At the r²SCAN level, the calcium lanthanum palladium germanide CaLaPd5Ge2 [P4/mmm, tetragonal] shows a states at the Fermi level of 0.40 per eV per atom.

According to r²SCAN, Nb2Co3Ru3 [Pmmm] has a states at the Fermi level of 0.83 per eV per atom.

According to r²SCAN, the Y-Ni-Cu compound Y3Ni2Cu9 [Immm, orthorhombic] has a states at the Fermi level of 0.46 per eV per atom.

According to r²SCAN, the Mg-Ni-Pd-Zn compound MgNiPdZn [I-4m2, tetragonal] has a states at the Fermi level of 0.24 per eV per atom.

At the r²SCAN level, the calcium aluminum germanide CaAl3Ge [I4mm, tetragonal] shows a states at the Fermi level of 0.50 per eV per atom.

At the r²SCAN level, the Zr-In compound Zr7In3 [C2/m, monoclinic] shows a states at the Fermi level of 1.03 per eV per atom.

According to r²SCAN, the holmium chromium boride HoCrB4 [Pbam, orthorhombic] has a states at the Fermi level of 0.038 per eV per atom.

According to r²SCAN, SmRu4B4 [I41/acd] has a states at the Fermi level of 0.76 per eV per atom.

According to r²SCAN, HfMnB4 [Pbam] has a states at the Fermi level of 0.23 per eV per atom.

According to r²SCAN, the Y-Ta-Ru compound YTa2Ru3 [P4/mmm, tetragonal] has a states at the Fermi level of 0.30 per eV per atom.

According to r²SCAN, the Ba-Sr-Mg compound BaSrMg6 [Amm2, orthorhombic] has a states at the Fermi level of 0.71 per eV per atom.

At the r²SCAN level, the Ti-Ta-Nb compound Ti14TaNb [Amm2, orthorhombic] shows a states at the Fermi level of 0.95 per eV per atom.

According to r²SCAN, LaIr2SnP [P4/nmm] has a states at the Fermi level of 0.34 per eV per atom.

According to r2SCAN+rVV10, K3AgSe4 [Immm] has a states at the Fermi level of 0.47 per eV per atom.

According to r²SCAN, the Ti-Pd-Pt-Ga compound TiPdPtGa [F-43m, cubic] has a states at the Fermi level of 0.73 per eV per atom.

According to r²SCAN, the Ca-Ga compound Ca5Ga4 [C2/m, monoclinic] has a states at the Fermi level of 0.58 per eV per atom.